Computed values

Task: estimate the DFT-r2SCAN result for Ag$_4$BrCl$_3$ in I$\bar{4}$2m, #121.
Answer: unit cell volume 443.0 Å³, number of atoms in the cell 16 and volume per atom 27.68 Å³

Q: What does DFT (LDA) give for γ′-trinickel aluminide (remark: doubtful)?
A: The unit cell volume (Z = 1) is 42.19 Å³.

Q: What does r2SCAN+rVV10 give for GaMo$_3$N$_5$ in Cm, #8?
A: The unit cell volume is 1112 Å³, the number of formula units Z is 12 and the volume per atom is 10.30 Å³.

Q: What does PET-OMat-S (machine-learned potential) give for Ag$_2$Cu$_2$Ti$_3$Zr in I4mm, #107?
A: The unit cell volume is 265.5 Å³ and the number of formula units Z is 2.

Task: estimate the r2SCAN+U result for potassium tetrafluoroferrate(III) (KFeF$_4$) in P$\bar{6}$m2, #187.
Answer: unit cell volume (Z = 1) 136.3 Å³

Task: estimate the DFT-PBEsol result for C$_2$CrTa in R$\bar{3}$m, #166.
Answer: unit cell volume (hexagonal axes, 12 atoms) 117.0 Å³

Task: estimate the DFT-PBEsol result for Si3CS8 in C2.
Answer: unit cell volume 574.5 Å³, number of atoms in the cell 24 and volume per atom 23.94 Å³

Q: What does DFT-r2SCAN give for HfPtRuSb$_2$Ti in Cc, #9?
A: The unit cell volume is 484.2 Å³ and the number of formula units Z is 4.

Task: estimate the r2SCAN+rVV10 result for PrSmNBr3 in C2/m.
Answer: unit cell volume (Z = 4) 655.7 Å³ and volume per atom 27.32 Å³

Q: What does PET-OMAD-S (machine-learned potential) give for 3R-calcium digermanide?
A: The unit cell volume (hexagonal axes) is 210.2 Å³, the number of formula units Z is 3 and the volume per atom is 23.36 Å³.

Q: What does DFT-r2SCAN give for Cl$_6$GeLi$_2$Pb in R3, #146?
A: The unit cell volume (hexagonal axes) is 745.1 Å³ and the number of atoms in the cell is 30.

Q: What does DFT-PBEsol give for I$_6$MnNa$_2$ in Fm$\bar{3}$m, #225?
A: The unit cell volume (36 atoms) is 1270 Å³.

Q: What does DFT-PBEsol give for TiP-type molybdenum monocarbide?
A: The unit cell volume is 81.96 Å³ and the number of atoms in the cell is 8.

Q: What does DFT-PBEsol give for N$_4$Nb$_2$WZr in P3m1, #156?
A: The unit cell volume (8 atoms) is 84.78 Å³ and the volume per atom is 10.60 Å³.

Q: What does DFT-PBEsol give for CdCu$_3$Rh$_2$ in Cmmm, #65?
A: The unit cell volume is 159.9 Å³, the number of formula units Z is 2 and the volume per atom is 13.32 Å³.

Q: What does DFT-PBE give for AlN$_2$P in P$\bar{4}$m2, #115?
A: The unit cell volume is 89.18 Å³ and the number of formula units Z is 2.

Q: What does r2SCAN+SOC give for rubidium tribromide (RbBr$_3$) in P$\bar{1}$, #2?
A: The unit cell volume (8 atoms) is 339.1 Å³.

Q: What does DFT-r2SCAN give for Cs$_3$KS$_2$ in P$\bar{4}$m2, #115?
A: The unit cell volume (6 atoms) is 256.5 Å³.

Task: estimate the r2SCAN+D3(BJ)-ATM result for gallium monoxide (GaO) in Immm, #71.
Answer: unit cell volume 106.2 Å³ and number of formula units Z 4

Q: What does DFT (LDA) give for InAlGa2As4 in I-4?
A: The unit cell volume (16 atoms) is 375.3 Å³.

Task: estimate the HISS result for F$_6$InNaTi in P312, #149.
Answer: unit cell volume 161.5 Å³ and number of formula units Z 1

Q: What does DFT-r2SCAN give for AgMg$_2$Sr$_2$ in C2/c, #15?
A: The unit cell volume (Z = 4) is 638.0 Å³.

Task: estimate the vdW-DF3-opt2 result for MoSiZr in Fmmm, #69.
Answer: unit cell volume 391.1 Å³ and number of atoms in the cell 24

Task: estimate the GFN1-xTB (tight binding) result for WC-type ZrSe in P-6m2.
Answer: unit cell volume 44.25 Å³ and number of atoms in the cell 2

Task: estimate the MACE-MPA-0 (machine-learned potential) result for HfO$_7$Si$_2$Zn in C2, #5.
Answer: unit cell volume 262.2 Å³ and number of atoms in the cell 22

Task: estimate the r2SCAN+rVV10 result for Br$_3$Lu$_2$N in C2/m, #12.
Answer: unit cell volume (Z = 4) 584.9 Å³ and volume per atom 24.37 Å³

Q: What does r2SCAN+rVV10 give for Ag3Cd2Fe3S8 in Cc?
A: The unit cell volume (64 atoms) is 1386 Å³ and the volume per atom is 21.66 Å³.

Q: What does SCAN give for wurtzite indium phosphide?
A: The unit cell volume is 101.9 Å³, the number of formula units Z is 2 and the volume per atom is 25.47 Å³.

Task: estimate the DFT-r2SCAN result for BaSrFe4O8 in P-31m.
Answer: unit cell volume (14 atoms) 205.8 Å³

Q: What does PET-MAD-S 1.6+D3(BJ) (machine-learned potential) give for gamma-indium monoselenide?
A: The unit cell volume (hexagonal axes, 12 atoms) is 351.0 Å³.

Q: What does WC give for V2N in P42/mnm?
A: The unit cell volume (Z = 2) is 63.08 Å³.

Task: estimate the r2SCAN+rVV10 result for BeRaSe$_2$ in C2/c, #15.
Answer: unit cell volume 424.8 Å³ and number of atoms in the cell 16